Simulation summary

RhSbS in Pmn21, -1.5% axial strain in the [100] direction
functional: PBEsol
density of states within about 0.2 eV of the Fermi level: 0.062 states/eV per atom
energy relative to the unstrained cell: 1.814 meV/atom
uniaxial stress, positive in tension: -1.949 GPa

MgGeO2 in I4mm
functional: LDA
remark: without LO-TO splitting
top optical phonon: 638 cm-1